* MgCd4S5 (R3m, no. 160), lithium substitutional on magnesium: r2SCAN+rVV10 with HSE06 band edges ε(0/-1) − Ev 0.33 eV, Ec − ε(0/-1) 2.06 eV
* ZnInGaTe2Se2 (P1): r2SCAN and r2SCAN+rVV10 (remark: signs depend on the cell's orientation) r52 Pockels coefficient -4.66 pm/V, r41 Pockels coefficient -4.61 pm/V, r63 Pockels coefficient -4.28 pm/V, r43 Pockels coefficient -1.03 pm/V, r22 Pockels coefficient -0.79 pm/V, r32 Pockels coefficient -0.69 pm/V
* RbHSO4 (P21/c): r²SCAN average QTAIM charge of Rb 0.92 e, average QTAIM charge of H 0.67 e, average QTAIM charge of S 4.04 e, average QTAIM charge of O -1.41 e
* AcCrTeO6 (P312): HSE06 magnitude of the largest Cr magnetic moment within atomic spheres 2.46 μB
* OsPt4Ni3 (I4/mmm, no. 139): r²SCAN vt (polycrystal) 2.246 km s⁻¹, Debye temperature ΘD from the average sound velocity 315.4 K
* cubic ZnS (100)/orthorhombic Sr2Ge (001) interface: r2SCAN+rVV10 with HSE06 band edges barrier height for holes going from ZnS to Sr2Ge -1.76 eV, barrier height for electrons going from Sr2Ge to ZnS 0.864 eV
* L21 Rh2MnGe: r²SCAN density ρ 10.02 g/cm³, DOS at the Fermi level 0.27 per eV per atom
* CoIrZn6 (Pmm2), (010) surface, ending in CoZn over 2 Zn and, on the other side, ending in 2 Zn over IrZn: r²SCAN mean surface excess energy per unit area 1.43 J m⁻², mean surface stress (fxx + fyy)/2 (tension positive) 1.5 N/m
* PbAuF5 (C2/c, no. 15): r2SCAN+rVV10 electron effective mass me* at 11° to [101] 0.84 m_0, electron m* (∥ b) 1.1 m_0, electron effective mass me* at 19° to [10−1] 12 m_0
* film of orthorhombic HfTe5 (021) on rhombohedral InF3 (01-12): r2SCAN+rVV10 (remark: this method failed a lab check: work of separation) work of separation per unit area 0.30 J m⁻²
* NbOBrI2 (C2/m): r2SCAN+D3(BJ) cell volume per atom 29.4 Å³/atom
* NH4CsF2 (Pnma, no. 62), native cesium interstitial, in equilibrium with the host's decomposition products: r2SCAN with HSE06 band edges E_f(q = +1, EF = E_VBM) -2.85 eV, E_f(q = 0, EF = E_VBM) 4.75 eV
* La2PdZn2 (C2/m, no. 12): HSE06 calculated band gap 0.00 eV
* Ba2CuAu (R3m): r2SCAN+rVV10 second-order elastic constant C11 46.9 GPa, second-order elastic constant C12 19.9 GPa, second-order elastic constant C13 9.1 GPa, second-order elastic constant C33 25.2 GPa, second-order elastic constant C44 3.9 GPa, second-order elastic constant C14 1.7 GPa
* Sc4CuAg2Al (R-3m): r²SCAN (remark: metallic, and in good metals electrons carry most of the heat) bulk modulus divided by modulus of rigidity 2.43, vl 5.10 km s⁻¹, shear wave velocity 2.63 km s⁻¹, Debye-averaged speed of sound 2.94 km s⁻¹, Debye temperature θD 328 K, minimum phonon thermal conductivity 0.81 W/(m·K)
* TaCoGe (P63mc): PBEsol bulk modulus 200 GPa